Calculated properties

Formula; Space group; System; Functional; Remark; Bulk modulus B0 [GPa]; experiment
GaCuBa₂S₄; P2₁/m; -; r2SCAN meta-GGA; -; 55; -
Ba₄As₂Te; Pnma; -; r2SCAN+rVV10; -; 28; -
Ge₂ON₂; Cmc2₁; -; r2SCAN meta-GGA; -; 85; -
CrLaF₇; P2₁/c; -; r2SCAN+U; -; 40; -
Hg₃CdS₂Te₂; Amm2; -; GGA-PBEsol; -; 49; -
AlB₂; P6/mmm; -; PET-OMAD-S (machine-learned potential); -; 185; bulk modulus 170 GPa
AlGaInScS₆; R3; -; SevenNet-0+D3(BJ) (machine-learned potential); -; 67; -
Ga₅Cu₁₂Dy₂; R-3m; -; r2SCAN meta-GGA; -; 124; -
Hg₂Cd₂SeTe₃; P3m1; -; GGA-PBEsol; -; 43; -
ZnK₂Se₂; Ibam; on the lattice of K2MnSe2; PET-OMat-S (machine-learned potential); -; 18; -
CoV3(PO4)4; P1; -; r2SCAN+U; -; 55; -
Sn₂Co₄YGe₄; I-42m; -; r2SCAN meta-GGA; -; 133; -
AuY₂O₂; I4/mmm; -; MACE-MPA-0 (machine-learned potential); -; 76; -
FeMgCa₃NaSi₄O₁₄; P1; -; r2SCAN meta-GGA; -; 83; -
Ti₄Cu₃Li₂Na₃O₁₂; C2/m; -; r2SCAN+U; -; 111; -
Y₈Ge₃PTe₄; R-3m; -; r2SCAN+rVV10; -; 70; -
AgRhMg₅; P4/mmm; -; HSE12s; -; 57; -
Y₆Sb₃AsSe₂; C2; -; GGA-PBEsol; -; 73; -
Mo₈Ni₃N₁₂; C2/m; -; r2SCAN meta-GGA; -; 278; -
PtLa₂Si; Amm2; -; r2SCAN meta-GGA; -; 71; -
CaB₂S₄; Cccm; -; r2SCAN meta-GGA; -; 54; -
V₄Mn₃NaO₁₂; Im-3; -; r2SCAN+U; -; 218; -
AuMg₁₁Ba; C2/m; -; r2SCAN meta-GGA; -; 39; -
LiFeCl4; I-4; -; PET-OMat-S (machine-learned potential); doubtful: it relaxed to a cell whose proportions differ from the given one's by over 8%; 4; -
Ta₂AuLi₅Te₈; P-42m; -; r2SCAN meta-GGA; -; 10; -
Bi₄GeSe₇; P-3m1; -; r2SCAN+rVV10; -; 36; -
MgSb₂Te₄; R-3m; -; r2SCAN+rVV10; -; 33; -
PbBa₄P; P4/mmm; -; GGA-PBEsol; -; 25; -
Pd₂Mg₄Sr; P4₂/mnm; -; r2SCAN meta-GGA; -; 54; -
CuNiSrSi₂; I-4m2; -; r2SCAN meta-GGA; -; 94; -
Sn₂NiTi₅; I4/mcm; -; GGA-PBEsol; -; 125; -
Zn₃CuSc₂; Pmm2; -; r2SCAN meta-GGA; -; 90; -